crystal	symmetry	case	functional	remark	result	experiment
Be8CoIrAl2	P-4m2	2 + 2 superlattice	HSE06	-	onset of strong absorption (10 per μm) 1.434 eV; reflectance at 589 nm 44.79 %; refractive index at 589 nm 4.577; extinction coefficient at 589 nm 1.434; refractive index at 193 nm 2.344; extinction coefficient at 193 nm 2.504	-
HgCu2SiSSe3	Cm, No. 8	-	HSE06	-	onset of strong absorption (10 per μm) 2.158 eV; reflectance at 589 nm 28.21 %; refractive index at 589 nm 3.200; extinction coefficient at 589 nm 0.434; refractive index at 193 nm 2.216; extinction coefficient at 193 nm 1.478	-
GeZrO3	P4mm, No. 99	-	HSE06	-	onset of strong absorption (10 per μm) 4.456 eV; reflectance at 589 nm 14.86 %; refractive index at 589 nm 2.255; extinction coefficient at 589 nm 0.000; refractive index at 193 nm 2.627; extinction coefficient at 193 nm 0.999	-
AgLi2F3	P-3m1, No. 164	external pressure of 6 GPa	LDA	-	onset of strong absorption (10 per μm) 3.853 eV; reflectance at 589 nm 9.689 %; refractive index at 589 nm 1.904; extinction coefficient at 589 nm 0.000; refractive index at 193 nm 1.309; extinction coefficient at 193 nm 0.676	-
selenium dioxide	Pmc21, No. 26	ε_biax = +2% in the (010) plane, all other strains zero	r2SCAN+D3(BJ)	-	onset of strong absorption (10 per μm) 4.382 eV; reflectance at 589 nm 13.29 %; refractive index at 589 nm 2.147; extinction coefficient at 589 nm 0.000; refractive index at 193 nm 1.998; extinction coefficient at 193 nm 1.424	unstrained SeO2 (P42/mbc): refractive index = 1.76 (at 589 nm)
HfGa2O5	Cmcm, No. 63	-	HSE06	-	onset of strong absorption (10 per μm) 6.271 eV; reflectance at 589 nm 9.339 %; refractive index at 589 nm 1.880; extinction coefficient at 589 nm 0.000; refractive index at 193 nm 2.350; extinction coefficient at 193 nm 0.184	-
VTlF8	Amm2, No. 38	at the lattice parameters of TlNbF8	evGW0@r2SCAN	-	onset of strong absorption (10 per μm) 6.265 eV; reflectance at 589 nm 6.181 %; refractive index at 589 nm 1.662; extinction coefficient at 589 nm 0.000; refractive index at 193 nm 2.301; extinction coefficient at 193 nm 0.251	-
PNbO4	C2/c, No. 15	-	LAK	-	onset of strong absorption (10 per μm) 3.244 eV; reflectance at 589 nm 14.96 %; refractive index at 589 nm 2.261; extinction coefficient at 589 nm 0.000; refractive index at 193 nm 2.088; extinction coefficient at 193 nm 1.125	-
In6TeSe2S3	P3m1, No. 156	-	HSE06+D3	-	onset of strong absorption (10 per μm) 3.241 eV; reflectance at 589 nm 21.83 %; refractive index at 589 nm 2.751; extinction coefficient at 589 nm 0.085; refractive index at 193 nm 1.731; extinction coefficient at 193 nm 2.208	-
zinc metavanadate	C2, No. 5	-	PBEsol	-	onset of strong absorption (10 per μm) 2.961 eV; reflectance at 589 nm 19.95 %; refractive index at 589 nm 2.614; extinction coefficient at 589 nm 0.000; refractive index at 193 nm 1.565; extinction coefficient at 193 nm 1.628	-
wurtzite-stannite CZTS	-	external pressure of 12 GPa	M08-HX	-	onset of strong absorption (10 per μm) 4.981 eV; reflectance at 589 nm 15.71 %; refractive index at 589 nm 2.313; extinction coefficient at 589 nm 0.000; refractive index at 193 nm 2.877; extinction coefficient at 193 nm 0.522	Cu2ZnSnS4 (I-4) at ambient pressure: refractive index = 2.817 (at 590.4 nm, 300 K, spectroscopic ellipsometry)
ScGeIO6	P312, No. 149	at the lattice parameters of ScPbIO6	PBEsol	doubtful: two programs disagree under PBEsol	onset of strong absorption (10 per μm) 2.118 eV; extinction coefficient at 589 nm 0.463; refractive index at 193 nm 2.120	-
xenon	P63/mmc, No. 194	-	DD-r2SCANH	doubtful: the result may owe much to the strain of another method's geometry	onset of strong absorption (10 per μm) 10.46 eV; reflectance at 589 nm 3.302 %; refractive index at 589 nm 1.444; refractive index at 193 nm 1.532; extinction coefficient at 193 nm 0.000	Xe (solid, Fm-3m): refractive index = 1.49 (40 K)
In2CaF4	I4/mmm	-	evGW0@r2SCAN	-	onset of strong absorption (10 per μm) 3.566 eV; reflectance at 589 nm 16.24 %; refractive index at 589 nm 2.350; extinction coefficient at 589 nm 0.000; refractive index at 193 nm 0.784; extinction coefficient at 193 nm 1.199	-
Ti3PbO7	P21/m, No. 11	-	r2SCAN0	-	onset of strong absorption (10 per μm) 5.194 eV; reflectance at 589 nm 15.02 %; refractive index at 589 nm 2.265; extinction coefficient at 589 nm 0.000; refractive index at 193 nm 2.968; extinction coefficient at 193 nm 1.443	-
CuYSrSTe2	Cmcm, No. 63	-	PBEsol	-	onset of strong absorption (10 per μm) 2.132 eV; reflectance at 589 nm 35.83 %; refractive index at 589 nm 3.934; extinction coefficient at 589 nm 0.425; refractive index at 193 nm 1.865; extinction coefficient at 193 nm 2.183	-